F2OTe (#4) was studied in r²SCAN and r²SCAN+rVV10, where its largest linear electro-optic coefficient equals 12.7 pm/V, its largest product of the cubed refractive index and the Pockels coefficient equals 71.5 pm/V and its maximum n³r/ε with ε along the applied field equals 5.06 pm/V.